DFT results

crystal & symmetry & functional & remark & result \\
\hline
tetragonal Cd4 S2 Se1 Te1 & I-4m2, tetragonal & DFT (PBE) & - & unit cell volume 378.2 Å³; number of formula units Z 2 \\
orthorhombic Re2 Ta1 Ti1 & Pmmm, orthorhombic & SevenNet-l3i5 (machine-learned potential) & - & unit-cell volume (Z = 1) 63.44 Å³; volume per atom 15.86 Å³ \\
cubic Ru1 W3 & Pm-3n, cubic & LAK & doubtful: the pseudopotential, basis or grid may have caused an error & conventional cell volume (8 atoms) 125.7 Å³ \\
tetragonal Cu2 Si2 Ti1 & I4/mmm, tetragonal & r2SCAN meta-GGA & - & volume of the unit cell 134.3 Å³; number of atoms in the cell 10; volume per atom 13.43 Å³ \\